{"compound": "C15H11ClO4", "space_group": "#4", "method": "r2SCAN+rVV10 shifted to the HSE06 gap", "n(0)": 1.81, "electronic contribution to the dielectric constant": 3.27, "refractive index at 589 nm": 1.87, "long-wavelength birefringence": 0.363, "Δn(589 nm)": 0.430, "Abbe number Vd": 17}
{"compound": "YNi3ZnAl", "space_group": "P2/m", "method": "DFT (PBEsol)", "mean atomic volume [Å^3/atom]": 14}
{"compound": "LaY2Pt2AgIn3", "space_group": "#38", "method": "DFT (r2SCAN)", "bulk modulus K [GPa]": 92}
{"compound": "GdY3Sc4O12", "space_group": "#6", "method": "HISS", "calculated energy band gap [eV]": 7.3}
{"compound": "TlV2Cl6", "space_group": "#12", "method": "r2SCAN+U+rVV10", "mean atomic volume [Å^3/atom]": 27}
{"compound": "Sr2ZnIrO6", "space_group": "#2", "method": "r2SCAN and HSE06", "static relative permittivity": 23}
{"compound": "Dy-123 (Ba2DyCu3O7)", "method": "DFT (r2SCAN)", "plasma frequency [eV]": 2.26, "√⟨v_F²⟩ [×10⁵ m/s]": 3.74, "ρ0λ product [×10⁻¹⁶ Ω m²]": 37.3, "smallest intraband plasma frequency [eV]": 0.48, "largest intraband plasma frequency [eV]": 3.39, "best-axis ρλ [×10⁻¹⁶ Ω m²]": 17.5}
{"compound": "anti-Th3P4-type Tb4Bi3", "method": "r2SCAN+rVV10", "net magnetic moment excluding 4f moments [μB per formula unit]": 2.66, "μ₀M (excl. 4f moments) [T]": 0.15, "P(EF) in % without 4f magnetic moments": -17}
{"compound": "3C-Ag (100) with a NaCl-type thorium monophosphide (100) overlayer", "method": "r2SCAN+rVV10", "interface separation energy [J/m²]": 1.44, "shortest interatomic distance across the interface [Å]": 3.21, "work function difference (ThP minus Ag) [eV]": -1.38}
{"compound": "K2NbCl6", "space_group": "#128", "method": "DFT-LDA", "near-Fermi-level density of states (DOS, window half-width ≈ 0.4 eV) [states/eV per atom]": 0.786}
{"compound": "HfZr2InN", "space_group": "#123", "method": "DFT (r2SCAN)", "unscreened free-electron (Drude) plasma energy [eV]": 1.97, "smallest eigenvalue of the unscreened plasma frequency tensor [eV]": 1.61, "lowest bulk plasmon energy [eV]": 15.91, "total solar absorptance of an opaque surface [%]": 47, "luminous transmittance of a 10 nm thick film [%]": 19, "hyperbolic bandwidth [eV]": 0.00}
{"compound": "V6NiPt", "space_group": "Pm-3", "method": "DFT (r2SCAN)", "reflectivity (450 nm) [%]": 60, "reflectivity (550 nm) [%]": 68, "reflectivity (633 nm) [%]": 70, "reflectivity (650 nm) [%]": 69}
{"compound": "AgRhSnS4", "space_group": "Imma", "method": "DFT (r2SCAN)", "maximum polar LO phonon wavenumber [cm⁻¹]": 381}
{"compound": "Sr3CuIrO6", "space_group": "C2/c", "system": "at 600 K", "method": "DFT (r2SCAN)", "frequency at 50% cumulative lattice thermal conductivity [cm⁻¹]": 62, "frequency at 90% cumulative lattice thermal conductivity [cm⁻¹]": 162}
{"compound": "KRhPu2S4", "space_group": "#63", "method": "DFT (r2SCAN)", "mean net atomic charge of K from Bader analysis [e]": 0.83, "mean net atomic charge of Rh from Bader analysis [e]": 0.07, "mean net atomic charge of Pu from Bader analysis [e]": 1.77, "mean net atomic charge of S from Bader analysis [e]": -1.11}
{"compound": "AuAsTeO6", "space_group": "#163", "system": "negative charge carriers (e⁻)", "method": "r2SCAN + SOC", "remark": "The undoped crystal's own electrons and holes change the coefficient by 10 μV/K or more up to 10²⁰ per cm³ at 300 K, up to 10²⁰ at 600 K and up to 10²⁰ at 900 K, and the second set's often at heavier doping and lower temperature too. Those values, of which some even have their sign reversed, hang on the overlap, and on giving electrons and holes the same relaxation time. r2SCAN can close a real gap", "S at carrier concentration 1e+18 cm⁻³ and T = 300 K [uV/K]": 18, "S at carrier concentration 1e+19 cm⁻³ and T = 300 K [uV/K]": 18, "S at carrier concentration 1e+20 cm⁻³ and T = 300 K [uV/K]": 8}
{"compound": "FeRh2", "space_group": "Cmmm", "method": "DFT (r2SCAN)", "average Bader volume of Fe [Å³]": 10.3, "average Bader volume of Rh [Å³]": 14.9}
{"compound": "SOCl2", "space_group": "P21/m", "method": "SevenNet-l3i5+D3(BJ) (machine-learned potential)", "softest optical mode frequency at q = 0 (negative if unstable) [cm⁻¹]": 31.38}
{"compound": "Ni6Zn5Ge", "space_group": "Cmmm", "method": "DFT (r2SCAN)", "resistivity–mean free path product along the worst axis [×10⁻¹⁶ Ω m²]": 12.7}
{"compound": "cubic Sc2O3", "space_group": "#206", "system": "H_{i}-H_{i} pair", "method": "hybrid DFT (HSE06)", "complex binding energy (Fermi level at the host's own trapped hole's level, isolated defects minus complex) [eV]": -0.21, "complex binding energy (EF = Ev + Eg/2, isolated defects minus complex) [eV]": -0.21, "complex binding energy (n-type limit, EF = Ec, isolated defects minus complex) [eV]": -0.11, "complex binding energy (neutral defects, isolated defects minus complex) [eV]": 3.69}
{"compound": "Y2Cu6Zn", "space_group": "#164", "method": "DFT (r2SCAN)", "E_form [eV/atom]": -0.2}
{"compound": "Sn7Si5", "space_group": "#6", "method": "MS-PBEl", "mean atomic volume [Å^3/atom]": 28}
{"compound": "Sr2Sc3InO8", "space_group": "#8", "system": "(100) plane strained biaxially by +1.5%", "method": "SevenNet-0 (machine-learned potential)", "mean atomic volume [Å^3/atom]": 13}
{"compound": "(101) LiNb3O8 surface", "space_group": "#14", "system": "outermost layer 4 O, subsurface 4 O and LiNb3", "method": "DFT (r2SCAN)", "surface energy [J/m²]": 0.9}
{"compound": "Li4Ba", "space_group": "P63/mmc", "method": "DFT (r2SCAN)", "average Bader volume of Li [Å³]": 5.6, "average Bader volume of Ba [Å³]": 44.5}
{"compound": "Ge3P4", "space_group": "#121", "method": "DFT (r2SCAN)", "magnetic moment per atom [μB/atom]": 0.0}
{"compound": "PbPtS2Se2", "space_group": "#44", "method": "PET-OMat-S (machine-learned potential)", "mean atomic volume [Å^3/atom]": 27}
{"compound": "Hf2MoGa5", "space_group": "#139", "method": "DFT (r2SCAN)", "E_form [eV/atom]": -0.3}
{"compound": "LaAlGe", "space_group": "#109", "method": "DFT (r2SCAN)", "bulk modulus K [GPa]": 76}
{"compound": "Fe8Co", "space_group": "#139", "method": "DFT (PBEsol)", "electron-phonon resistivity at 300 K [μΩ-cm]": 7}
{"compound": "CuP4N7", "space_group": "#31", "system": "negative charge carriers (e⁻)", "method": "r2SCAN + SOC", "S at carrier concentration 1e+18 cm⁻³ and T = 900 K [uV/K]": -787, "S at carrier concentration 1e+19 cm⁻³ and T = 900 K [uV/K]": -589, "S at carrier concentration 1e+20 cm⁻³ and T = 900 K [uV/K]": -391, "S at carrier concentration 1e+21 cm⁻³ and T = 900 K [uV/K]": -192}
{"compound": "Li3LaAs2", "space_group": "#164", "method": "DFT (r2SCAN)", "average Bader volume of Li [Å³]": 3.7, "average Bader volume of La [Å³]": 23.0, "average Bader volume of As [Å³]": 40.8}